Computed values

Calculations on La5Sn3 (I4/mcm) with r2SCAN yield a net moment of 3.30 μB/formula unit.